Computed values

Crystal; Space group; Theory; Remark; Result
SnGe2Si2; Imm2; r2SCAN+SOC; -; "cell volume V 477.3 Å³; number of formula units Z 4; volume per atom 23.87 Å³"
β-Ta3Ge; -; r²SCAN; -; "unit cell volume 552.0 Å³; number of formula units Z 8"
Nb2MoSiGe; Pmc21; r²SCAN; -; conventional cell volume (Z = 2) 157.7 Å³
C15 HoRh2; -; BLYP; -; "conventional cell volume 445.2 Å³; number of formula units Z 8"
CdSc2SnO6; P-6m2; r²SCAN; -; "unit cell volume (Z = 1) 133.0 Å³; volume per atom 13.30 Å³"
ZrV2Mn; P4/mmm; MACE-MPA-0 (machine-learned potential); -; "unit cell volume (Z = 1) 59.89 Å³; volume per atom 14.97 Å³"
SrPd2SiAs; I4mm; optB88-vdW; -; unit-cell volume (10 atoms) 197.3 Å³
CaHg2; P6/mmm; GGA-PBEsol; -; "unit cell volume 73.19 Å³; number of formula units Z 1; volume per atom 24.40 Å³"
Au; -; optB88-vdW; -; "conventional cell volume 71.98 Å³; number of atoms in the cell 4"
Ti10CoHg6; P-31m; GGA-PBE; -; "volume of the unit cell 310.4 Å³; number of atoms in the cell 17; volume per atom 18.26 Å³"
MnCo4Ge6; I-42m; r²SCAN; -; unit-cell volume (Z = 2) 317.0 Å³
LiLaMnGe2; I-4m2; r²SCAN; -; unit cell volume (10 atoms) 198.4 Å³
NOBr; Pnma; SevenNet-0+D3(BJ) (machine-learned potential); doubtful: it relaxed to a cell whose proportions differ from the given one's by over 8%; "conventional cell volume 289.3 Å³; number of atoms in the cell 12"
YLuCo4Ge4; Cmmm; r²SCAN; -; "cell volume (20 atoms) 305.4 Å³; volume per atom 15.27 Å³"
GaInAlN3; C2/m; GGA-PBEsol; -; "volume of the unit cell (24 atoms) 242.7 Å³; volume per atom 10.11 Å³"
Ca2SnO4; Pbam; PBE+D3; -; "unit cell volume 188.3 Å³; number of atoms in the cell 14; volume per atom 13.45 Å³"